Calculated properties

1. Ta$_{2}$SbO$_{6}$F$_{3}$ (space group I222): DFT-r2SCAN volume of the unit cell 1442 Å³, number of atoms in the cell 96
2. tetraboron silicide (space group Cmc2$_{1}$): r2SCAN+rVV10 volume of the unit cell 565.2 Å³, number of atoms in the cell 60
3. AlTaCl$_{8}$ (space group Cmcm): r2SCAN+rVV10 volume of the unit cell 1069 Å³, number of atoms in the cell 40, volume per atom 26.73 Å³
4. zinc indium selenide (space group R3m): r2SCAN+D3(BJ) volume of the unit cell (hexagonal axes) 547.6 Å³, number of formula units Z 3
5. Zn3Y (space group Pm-3m): DFT-r2SCAN volume of the unit cell (4 atoms) 75.82 Å³
6. YVO4 (space group I41/amd): SOGGA volume of the unit cell (24 atoms) 314.0 Å³, volume per atom 13.08 Å³
7. Cu$_{4}$Hg$_{2}$SnGeS$_{8}$ (space group Amm2): DFT-r2SCAN volume of the unit cell 659.8 Å³, number of formula units Z 2, volume per atom 20.62 Å³
8. La3CoZn (space group C2/m): DFT-r2SCAN volume of the unit cell 534.2 Å³, number of atoms in the cell 20